Formula, Space group, System, Method, Remark, Result
MoS2 on MoO3, -, -, r2SCAN+rVV10, "unreliable, as it has next to no gap", adhesion energy 11.41 meV/Å²
orthorhombic La2TeO6, P212121, n-type carriers, HSE06 + SOC, -, maximum S²σ/τ at room temperature 3.1 ×10¹⁰ W/(m K² s); maximum S²σ/τ at 600 K 7.8 ×10¹⁰ W/(m K² s); maximum S²σ/τ at 900 K 12 ×10¹⁰ W/(m K² s)
Cd4BeTe5, I-4, -, HSE06 hybrid DFT, -, ΔHf -0.6 eV atom⁻¹
orthorhombic Ru-Rh compound Ru3Rh, Pmm2, -, r2SCAN meta-GGA, -, imaginary part of the dielectric constant due to interband transitions at 0.5 eV 115; imaginary part of the dielectric constant due to interband transitions at 0.75 eV 66; imaginary part of the dielectric constant due to interband transitions at 1 eV 55; imaginary part of the dielectric constant due to interband transitions at 1.25 eV 48; imaginary part of the dielectric constant due to interband transitions at 1.5 eV 50; imaginary part of the dielectric constant due to interband transitions at 2 eV 56
tetragonal Ti5SnIn2O2 (titanium tin indium oxide), I4/mmm, -, MACE-MPA-0 (machine-learned potential), doubtful: the cell and its end members may not have kept one structure, energy relative to the composition-weighted average of Ti3InO and Sn3InO in their Pm-3m forms 42.71 meV atom⁻¹
triclinic Nb-Mo-Mn compound Nb3MoMn8, P1, -, r2SCAN meta-GGA, -, stiffness coefficient c44 97.1 GPa; stiffness coefficient c55 86.9 GPa; stiffness coefficient c66 100 GPa; stiffness coefficient c14 3.2 GPa; stiffness coefficient c15 -2.0 GPa; stiffness coefficient c16 -0.8 GPa
tetragonal Rh-Pt-Cu compound RhPt2Cu5, I4/mmm, -, r2SCAN meta-GGA, -, (ρλ)_max (worst transport axis) 8.17 ×10⁻¹⁶ Ω m²
tetragonal Ag2HgSiSe4, I-42m, -, r2SCAN meta-GGA, -, minimum optical phonon frequency ω_min at the Γ point (imaginary modes negative) 15.44 cm⁻¹